Calculated properties

Q: What does SCAN+rVV10 give for tetragonal Cs₂Na₂Mg₄As₃P in I4mm?
A: The cell volume is 674.8 Å³, the number of formula units Z is 2 and the volume per atom is 28.11 Å³.

Q: What does GGA-PBEsol give for B2 RuAl in Pm-3m?
A: The conventional cell volume (Z = 1) is 26.38 Å³.

Task: estimate the HSE06+D3(BJ) result for Sn3S5Se in P31m.
Answer: unit cell volume 200.4 Å³ and number of atoms in the cell 9

Q: What does GGA-PBEsol give for ScTiNi2 in P4/mmm?
A: The unit-cell volume is 57.08 Å³, the number of atoms in the cell is 4 and the volume per atom is 14.27 Å³.